Computed values

| crystal | symmetry | case | functional | remark | result |
|---|---|---|---|---|---|
| Ti6SnSb | Pm-3, cubic | - | DFT (r2SCAN) | - | volume-normalised absorption cross-section of a small spherical particle in water over 400–700 nm 16 μm²/μm³; volume-normalised absorption cross-section of a small spherical particle in water over 700–1350 nm 4.6 μm²/μm³ |
| rock salt zirconium nitride | - | palladium incorporated on the zirconium sublattice, 1 of 16 replaced | r2SCAN+rVV10 | - | electronic density of states near the Fermi level (within about 0.4 eV) 0.310 states/eV per atom |
| YMnNi4 | Cmmm | - | DFT (r2SCAN) | - | volume dependence of the magnetic moment, ∂ln m/∂ln V 0.62; bulk modulus under hydrostatic loading 143 GPa |
| ZrSiO4 (zirconium silicate) | I41/amd, tetragonal | hydrogen interstitial adjacent to a missing silicon atom | hybrid DFT (HSE06) | the host may rearrange around v_Si–H_i(0) | metastable acceptor level (-1/0) above Ev 2.96 eV; metastable acceptor level (-1/0) below Ec 3.50 eV |
| MgZn2Ge3 | Cmmm, orthorhombic | - | DFT-PBEsol | - | lowest q = 0 optical phonon frequency ν_opt (minus sign if imaginary) 40.15 1/cm |
| KTl2InBr4 | P2/m, monoclinic | - | r2SCAN+rVV10 | - | electron effective mass 0.35 m₀ |
| P-62m Pd2Si (0001)/P-3m1 BaMg2As2 (0001) junction | - | - | r2SCAN+rVV10 | this method failed a lab check: work of separation | work of separation 1.52 J/m^2 |
| HgZn2Al2 | Immm, orthorhombic | - | G₀W₀@r2SCAN | - | G0W0 electron lifetime at 2 eV 14.2 fs; G0W0 electron inelastic mean free path at 2 eV 21.2 nm; G0W0 electron inelastic mean free path at 5 eV 4.4 nm; hot-hole lifetime at 2 eV (G0W0) 12.5 fs; G0W0 hole inelastic mean free path at 2 eV 15.7 nm |
| BaLa11Sb4Te8 | P4/mmm, tetragonal | - | r2SCAN+rVV10 | - | shear modulus 29 GPa; E 75 GPa |
| Ca2TaN3 | Cmc21 | (010) surface, ending in N over Ca2Ta | DFT (r2SCAN) | - | energy of filled surface states above the top of the valence band 0.30 eV; unoccupied surface-state depth (Ec − Ess) 1.82 eV; isotropic surface stress f (tensile positive) 1.1 N/m |
| NaErWMoO8 | I-4, tetragonal | - | r2SCAN shifted to the HSE06 gap | - | RI (long-wavelength limit) 2.06; optical dielectric constant 4.26; real part of the complex refractive index at 589 nm 2.11; birefringence Δn at long wavelengths 0.075; refractive-index anisotropy at 589 nm 0.083; Abbe value 30 |
| CaYPd2 | P4/mmm, tetragonal | - | BLYP | - | electronic density of states near the Fermi level (within about 0.2 eV) 0.500 states/eV per atom; mean Fermi speed 5.662 10⁵ m/s |
| ordered MgSe0.5S0.5 | P3m1, trigonal | (4+4) SL | hybrid DFT (HSE06) | - | calculated VBM–CBM gap 3.70 eV |
| Ba3B6O11(OH)2 | Pc, monoclinic | - | DFT (r2SCAN) | - | frequency of the strongest Raman-active phonon 3051 1/cm; area percentage of the strongest Raman peak 10; Raman efficiency of the strongest peak 13 ×10⁻⁹ per cm per sr; total Raman scattering efficiency 130 ×10⁻⁹ per cm per sr; isotropic average of the electronic dielectric tensor 2.83 |
| TcTeS | F-43m, cubic | - | DFT (r2SCAN) | - | ε2 at 3 eV excluding the intraband (Drude) term 17; ε2 at 5 eV excluding the intraband (Drude) term 8.4 |
| LaCu2Al | R-3m, rhombohedral | - | DFT (r2SCAN) | - | ΔHf -0.34 eV per atom |